Calculated properties

Compound & Space group & Method & Remark & Energy relative to the C2/m ordering [meV/atom] \\
\hline
In2BiSe & R-3m & PBEsol & doubtful & 21.20 \\